* Ta4Ir2N (Fd-3m, No. 227): r2SCAN cell volume V (112 atoms) 1681 Å³
* Hg4Zn2SeTe5 (Cm, No. 8): r2SCAN cell volume V 769.3 Å³, number of formula units Z 2, volume per atom 32.05 Å³
* Ag6CdHg2Sn3S6Se6 (P1, No. 1): PBEsol cell volume V 613.6 Å³, number of atoms in the cell 24
* C3H12GaN (R3m): HSE06+D3 cell volume V (hexagonal axes) 474.0 Å³, number of atoms in the cell 51
* W2Ru4IrPt (Amm2, No. 38): r2SCAN cell volume V 227.8 Å³, number of atoms in the cell 16, volume per atom 14.24 Å³
* Sn2GePb (P-6m2, No. 187): SevenNet-0 (machine-learned potential) cell volume V 282.0 Å³, number of atoms in the cell 8, volume per atom 35.25 Å³
* MgGeO3 ilmenite: rev-vdW-DF2 cell volume V (hexagonal axes) 296.7 Å³, number of formula units Z 6
* Tm2O2(CN2) (P-3m1): r2SCAN cell volume V 92.19 Å³, number of formula units Z 1
* CuCl2 (P-3m1, No. 164): LDA cell volume V 55.01 Å³, number of formula units Z 1
* Cs2NaLuCl6 double perovskite (Fm-3m, No. 225): CHGNet 0.3.0+D3(BJ) (machine-learned potential) cell volume V 1197 Å³, number of formula units Z 4
* La6Cu7ScO14 (R-3, No. 148): r2SCAN cell volume V (hexagonal axes, 84 atoms) 1447 Å³, volume per atom 17.23 Å³
* Al4SiC4 (P63mc, No. 186): PBEsol cell volume V (18 atoms) 202.6 Å³